Simulation summary

Task: estimate the r2SCAN result for LaMgIn (space group P-62m).
Answer: perceptual lightness L* 83, a* value 0.00, colour coordinate b* 3 and metric chroma C*ab 3

Q: What does r2SCAN+rVV10 give for KAgZnBr4 (space group P2_1/m)?
A: The electron DOS effective mass is 0.32 mₑ, the effective DOS Nc (T = 300 K) is 4.6e+18 cm^-3, the ΔE to next CB is 1.06 eV, the valence-band hole effective mass is 2.3 mₑ, the mh* (DOS) is 6.2 mₑ and the hole effective density of states (Nv) at room temperature is 3.8e+20 cm^-3.

In experiments on InAs (F-43m), the cohesive energy is 3.1 eV per atom (298 K). In experiments on InAs (sphalerite, F-43m), the density is 5.66 g/cm³.
Task: estimate the r2SCAN+rVV10 result for 2H-indium arsenide.
Answer: ρ 5.60 g/cm3, energy relative to the most stable decomposition products 7 meV atom⁻¹ and cohesive energy 3.21 eV/atom

Q: What does r2SCAN give for the (331) surface of PbF2 (space group Fm-3m) (ending in F over Pb, from the bulk band edges)?
A: The E_vac − E_CBM is 1.8 eV.